| formula | space group | functional | result |
|---|---|---|---|
| orthorhombic rubidium tin bromide | Pnma | r2SCAN | unit cell volume (20 atoms) 740.6 Å³; volume per atom 37.03 Å³ |
| orthorhombic Ag2PdO2 | Immm | PBE | unit-cell volume 142.7 Å³; number of formula units Z 2; volume per atom 14.27 Å³ |
| hexagonal CsMnIrH6 | P6322 | r2SCAN | volume of the conventional unit cell (18 atoms) 257.9 Å³; volume per atom 14.33 Å³ |
| Sn2GeSi | Pmm2 | PBE | conventional cell volume 115.3 Å³; number of atoms in the cell 4; volume per atom 28.82 Å³ |
| tetragonal Zr2VSi | P42/n | r2SCAN | unit cell volume (Z = 8) 607.0 Å³ |
| monoclinic Bi4Sb2Te9 | Cm | PBE+D3(BJ) | cell volume V 988.7 Å³; number of atoms in the cell 30 |
| monoclinic NiIn2F8 | P21/c | PBE+U | cell volume V (22 atoms) 301.2 Å³; volume per atom 13.69 Å³ |
| orthorhombic ZrTi2SiO8 | Cmmm | PET-OMAD-S (machine-learned potential) | unit-cell volume (Z = 2) 245.3 Å³; volume per atom 10.22 Å³ |
| monoclinic CoNi3Si4 | Pm | r2SCAN | unit-cell volume (Z = 1) 94.32 Å³ |
| tetragonal Ti2NiIrCu2Al2 | P-4m2 | r2SCAN | unit cell volume 107.4 Å³; number of formula units Z 1 |
| trigonal MgZn2O3 | P3m1 | r2SCAN | cell volume V (Z = 1) 71.06 Å³ |
| rhombohedral Li5TlO3 | R3m | r2SCANh | volume of the conventional unit cell (hexagonal axes, 27 atoms) 293.2 Å³ |
| monoclinic FrAg2CuTeS | Cm | PET-MAD-S 1.6 (machine-learned potential) | cell volume V 415.1 Å³; number of formula units Z 2 |
| tetragonal Hf2PdH2 | I4/mmm | r2SCAN | unit cell volume 124.8 Å³; number of formula units Z 2 |
| CrB-type vanadium monoboride | - | r2SCAN+rVV10 | unit cell volume (Z = 4) 71.44 Å³ |
| monoclinic ordered W0.8Mo0.2S1.2Te0.8 | Cm | PET-MAD-S 1.6+D3(BJ) (machine-learned potential) | unit-cell volume (30 atoms) 634.6 Å³ |
| MgLaSi2 | I41/amd | MACE-MPA-0 (machine-learned potential) | volume of the unit cell 685.0 Å³; number of formula units Z 8; volume per atom 21.41 Å³ |
| trigonal Pt6Ag9F2 | P-31m | r2SCAN | conventional cell volume (Z = 1) 269.6 Å³ |
| tetragonal Sr3CoO5 | I4/mcm | r2SCAN+U | cell volume 527.8 Å³; number of formula units Z 4 |
| monoclinic Rb2MgThSe4 | P2/m | PBEsol | unit cell volume (Z = 1) 238.7 Å³ |
| hexagonal Ti4SnC2P | P-6m2 | PET-OMat-S (machine-learned potential) | unit cell volume (8 atoms) 110.6 Å³ |
| cubic ScCo2Al | Fm-3m | r2SCAN | unit cell volume 207.4 Å³; number of formula units Z 4 |
| Ba2ScCAs | P-6m2 | PET-OMat-S (machine-learned potential) | cell volume (5 atoms) 152.2 Å³ |
| tetragonal CsCu4Se4 | I4/m | r2SCAN | cell volume V 404.1 Å³; number of atoms in the cell 18; volume per atom 22.45 Å³ |